When orthorhombic Ba2ZnSb2(110)/trigonal SnSe2(0001) is calculated with r2SCAN+rVV10 with HSE06 band edges, the VBM of the film relative to the substrate is 1.17 eV and the CBM of the film relative to the substrate is 0.514 eV.
We ran HISS on Pt2Pd3Ni3 (space group Pmmm) (remark: doubtful: the cell isn't fully relaxed) and found that its DOS within ~0.2 eV of EF is 0.397 states/eV per atom, its spin polarization near EF is -50.27 % and its largest atomic spin magnetic moment is 1.468 Bohr magnetons.
When ScAu4 (space group I4/m) is calculated with PBEsol with spin–orbit coupling, the phonon energy at 50% accumulation of the 77 K electrical resistivity is 9.3 meV.
When MgHg2ZnTe4 (space group P-4m2) is calculated with PBEsol, the lowest Γ-point phonon frequency excluding acoustic modes (imaginary reported as negative) is 23.36 cm-1.
We ran r2SCAN+rVV10 and r2SCAN on CdBr2 (space group R-3m) and found that its wavenumber of the most intense infrared band is 113 cm-1, its IR intensity of the most intense mode is 214 km/mol, its summed IR intensity ΣI_IR is 258 km/mol and its max. polar LO freq. is 185 cm-1.
We ran r2SCAN on YAg7F12 (space group P-1) and found that its logarithmic volume derivative of the magnetic moment is -0.17 and its bulk modulus (K) is 22.1 GPa.
When CaPd3Rh4O12 (space group Im-3) is calculated with r2SCAN, the average spin moment per Rh atom including induced moments is 0.52 Bohr magnetons.
We ran r2SCAN on Mn2WAl (space group P4/mmm) and found that its unscreened free-carrier plasma energy ħω_p is 2.82 eV, its energy of the lowest plasmon mode is 21.16 eV, its −ε1/ε2 at 633 nm is 0.21, its αs (opaque sample) is 39 %, its visible light transmission (VLT) through a 10 nm film is 20 % and its width of the photon-energy range with hyperbolic dispersion is 0.00 eV.